crystal  symmetry  functional  remark  result
LiNi5O6  C2/m  DFT (r2SCAN)  -  net magnetic moment 0.00 μB/formula unit
YAgTe$_2$  P$\bar{4}$2$_1$m  r2SCANh  -  magnetic moment 0.00 μB per formula unit
CsVO(OH)$_2$  Cmcm  r2SCAN+U+rVV10  -  magnetic moment 0.00 μB/formula unit
PtInAl  F$\bar{4}$3m  DFT (r2SCAN)  -  net moment per formula unit 0.00 μB
KBi$_2$CuTe$_4$  P2/m  r2SCAN+rVV10  -  total spin moment 0.00 μB/formula unit
Ba2Sr2MgCdMo2O12  R-3  r2SCAN+rVV10  -  net moment 0.00 μB/formula unit
FeCoPdCu  Pmmm  DFT-PBEsol  another spin order may be lower  total magnetic moment per formula unit 4.93 μB
RbSm$_3$Hf$_4$Sb$_2$Te$_2$O$_{24}$  P$\bar{3}$  DFT (r2SCAN)  4f moments left out  magnetic moment 0.00 μB/formula unit
AuCu3-type ScIn$_3$  -  DFT (r2SCAN)  -  net magnetic moment 0.00 μB per formula unit
Ti$_3$GaC  Pm$\bar{3}$m  DFT (r2SCAN)  -  net moment 0.00 μB/formula unit
NbV$_2$Co$_3$  R3m  DFT (LDA)  -  net magnetic moment 0.00 μB per formula unit
dimanganese arsenide  P4/nmm  LAK  -  magnetic moment 0.00 μB/formula unit
TaNbS  P4/nmm  DFT-PBE  -  magnetic moment 0.00 μB/formula unit
SrMgBiH  P4/nmm  hybrid DFT (HSE06)  -  magnetic moment 0.00 μB/formula unit
Hg$_5$As$_2$Br$_4$  I$\bar{4}$  r2SCAN+rVV10  -  total magnetic moment 0.00 μB per formula unit
Cd5MnO4(OH)7F2  P3m1  r2SCAN+rVV10  -  net magnetic moment 0.00 μB/formula unit